When BiTiSbO$_{6}$ [P312] is calculated with DFT (r2SCAN), the volume of the unit cell (9 atoms) is 117.5 Å³ and the volume per atom is 13.06 Å³.

When CsMgAgTe$_{2}$ [Cmme] is calculated with DFT (r2SCAN), the volume of the unit cell is 734.3 Å³ and the number of formula units Z is 4.

We ran PET-OMat-S (machine-learned potential) on Pt$_{6}$InAl [P4/mmm] and found that its unit cell volume is 126.6 Å³ and its number of formula units Z is 1.

We ran Stillinger-Weber (force field) on Cd$_{6}$SeS$_{2}$Te$_{3}$ [P31m] and found that its unit cell volume (Z = 1) is 355.9 Å³ and its volume per atom is 29.66 Å³.

When CsTiO$_{6}$I [P312] is calculated with DFT (LDA), the cell volume V is 154.2 Å³, the number of formula units Z is 1 and the volume per atom is 17.13 Å³.

When La$_{4}$CSe$_{2}$S [P2/m] is calculated with r²SCAN+rVV10, the volume of the conventional unit cell is 205.6 Å³ and the number of formula units Z is 1.

We ran DFT-PBEsol on Cs$_{2}$Pb$_{2}$Br$_{3}$Cl$_{3}$ [Fmmm] and found that its unit cell volume is 1512 Å³, its number of formula units Z is 4 and its volume per atom is 37.79 Å³.

When lithium nitrate [R$\bar{3}$c] is calculated with DFT (r2SCAN), the volume of the unit cell (hexagonal axes, Z = 6) is 283.5 Å³.

We ran DFT-PBEsol on Hf2TiVO8 [C222] and found that its volume of the conventional unit cell is 297.3 Å³ and its number of atoms in the cell is 24.

We ran MACE-MPA-0 (machine-learned potential) on RbCuMnN$_{2}$ [P$\bar{4}$m2] and found that its unit cell volume is 82.94 Å³, its number of formula units Z is 1 and its volume per atom is 16.59 Å³.

When CaFe$_{4}$As$_{3}$ [Pnma] is calculated with DFT (r2SCAN), the volume of the unit cell is 530.9 Å³, the number of formula units Z is 4 and the volume per atom is 16.59 Å³.

We ran DFT (r2SCAN) on MgNpRuO$_{6}$ [P$\bar{1}$] and found that its volume of the conventional unit cell (Z = 2) is 210.8 Å³.

When BeF2 [P6222] is calculated with DFT (r2SCAN), the unit-cell volume is 109.1 Å³, the number of atoms in the cell is 9 and the volume per atom is 12.12 Å³.

When Al$_{3}$NPAs [P3m1] is calculated with DFT-PBEsol, the unit-cell volume is 105.1 Å³ and the number of formula units Z is 1.

When CeThN3 [C2/m] is calculated with DFT (r2SCAN), the volume of the conventional unit cell (20 atoms) is 310.6 Å³ and the volume per atom is 15.53 Å³.

We ran r²SCANh on Bi$_{3}$HfGeTa$_{11}$O$_{36}$ [P1] and found that its volume of the conventional unit cell (52 atoms) is 643.8 Å³.

We ran DFT-PBEsol on ScInY$_{2}$N$_{4}$ [C2/m] and found that its unit-cell volume (16 atoms) is 209.1 Å³.

When Ta2Hf5 [I4/mmm] is calculated with DFT (r2SCAN), the volume of the unit cell (Z = 2) is 296.6 Å³ and the volume per atom is 21.19 Å³.

When AcTaO4 [P2/c] is calculated with DFT (r2SCAN), the cell volume (12 atoms) is 177.0 Å³.

When SnSiC2 [P63mc] is calculated with PET-OMat-S (machine-learned potential), the cell volume is 107.0 Å³ and the number of formula units Z is 2.

When Rb$_{3}$GaO$_{3}$ [C2/m] is calculated with DFT-PBE, the unit cell volume is 591.9 Å³ and the number of formula units Z is 4.

When InGaP2 [P3m1] is calculated with DFT-PBEsol, the unit cell volume is 90.78 Å³, the number of atoms in the cell is 4 and the volume per atom is 22.70 Å³.

When cobalt antimony sulfide [P2$_{1}$3] is calculated with DFT-PBEsol, the cell volume V (12 atoms) is 190.7 Å³.

We ran DFT (r2SCAN) on Ba$_{2}$LaZn$_{2}$TaO$_{8}$ [P4/mmm] and found that its conventional cell volume is 192.8 Å³ and its number of formula units Z is 1.

When Cd$_{2}$HgZnSe$_{4}$ [Cm] is calculated with PET-OMat-S (machine-learned potential), the cell volume V is 455.2 Å³ and the number of formula units Z is 2.

We ran DFT (r2SCAN) on CuZnSnO4 [Imma] and found that its unit cell volume is 323.4 Å³, its number of formula units Z is 4 and its volume per atom is 11.55 Å³.

We ran DFT (r2SCAN) on Ti2WAl3 [P2/m] and found that its unit-cell volume is 93.66 Å³ and its number of formula units Z is 1.

When ScAl4As5 [I-4] is calculated with GFN1-xTB (tight binding), the unit cell volume (20 atoms) is 416.7 Å³.

When PtCu$_{2}$P$_{2}$ [Pca2$_{1}$] is calculated with r²SCAN+rVV10, the unit-cell volume (80 atoms) is 1114 Å³ and the volume per atom is 13.93 Å³.

We ran DFT-PBEsol on Ni$_{3}$GeSe$_{4}$ [Amm2] and found that its unit cell volume is 310.0 Å³ and its number of formula units Z is 2.

We ran DFT-PBE on TaNbN$_{2}$ [P$\bar{6}$m2] and found that its volume of the unit cell (4 atoms) is 43.76 Å³.

When TaW$_{4}$ [I4/m] is calculated with EAM (force field), the volume of the unit cell is 162.0 Å³, the number of atoms in the cell is 10 and the volume per atom is 16.20 Å³.